Q: What does the study of adsorption in HSE06 (starting from r2SCAN's structures) give for a (011) slab of Ca1 Cu5 In1 (space group Pnma)?
A: The energy of adsorption of COOH from the Heyd–Scuseria–Ernzerhof (HSE06) functional is -1.69 eV, the energy of adsorption of HCOO from the Heyd–Scuseria–Ernzerhof (HSE06) functional is -2.74 eV and the HSE06-calculated ΔΔE_ads(COOH − HCOO) is 1.050 eV.